{"compound": "C13H11Br2N2Sb", "space_group": "No. 8", "method": "BEEF-vdW", "cell volume V [Å³]": 793.2, "number of atoms in the cell": 58, "volume per atom [Å³]": 13.68}
{"compound": "simple cubic Bi", "space_group": "Pm-3m", "method": "WC", "conventional cell volume [Å³]": 33.61, "number of atoms in the cell": 1}
{"compound": "Ag2TiSSe2", "space_group": "No. 36", "method": "r²SCAN", "unit-cell volume (24 atoms) [Å³]": 573.4}
{"compound": "Ni7Cu2", "space_group": "P-31m", "method": "SevenNet-l3i5 (machine-learned potential)", "cell volume V (9 atoms) [Å³]": 98.92}
{"compound": "Ni6Mo2Sb2O17", "space_group": "R32", "method": "r²SCAN+U+rVV10", "cell volume V (hexagonal axes) [Å³]": 956.6, "number of atoms in the cell": 81}
{"compound": "Cs2Cd2SPo2", "space_group": "C2/m", "method": "GGA-PBEsol", "volume of the unit cell (14 atoms) [Å³]": 532.6, "volume per atom [Å³]": 38.04}
{"compound": "tetragonal Fe2B", "method": "GGA-PBEsol", "conventional cell volume [Å³]": 103.2, "number of atoms in the cell": 12, "volume per atom [Å³]": 8.601}
{"compound": "NiPdGaAl", "space_group": "F-43m", "method": "r²SCAN+rVV10", "cell volume V [Å³]": 208.4, "number of formula units Z": 4}